First-principles data

1. PtTiSi in F4̄3m, cubic, temperature: 900, bands: hse06, carriers: holes, doping: 19: phonons at Γ and the response to a field (r²SCAN) DC dielectric constant specified in the AMSET settings 21.5, effective polar optical phonon energy 37 meV